LiPdCuSn (F-43m) was studied in r2SCAN+rVV10, where its volume of the conventional unit cell equals 239.4 Å³ and its number of atoms in the cell equals 16.